Simulation summary

Within r2SCAN+rVV10, KBiGe2Cl8 (space group P-1) is found to have a cell volume V of 353.3 Å³ and a number of atoms in the cell of 12.